Calculated properties

crystal  symmetry  functional  DOS effective mass m_d* of the conduction band [m0]  effective density of states in the conduction band at 300 K [cm⁻³]  gap to the next-higher conduction band [eV]  effective mass of a hole (m*_h) [m0]  hole density-of-states effective mass [m0]  effective density of states in the valence band at 300 K [cm⁻³]
Tl2AgPaTe4  #10  r2SCAN+rVV10  6.2  3.9e+20  0.08  0.52  2.0  6.9e+19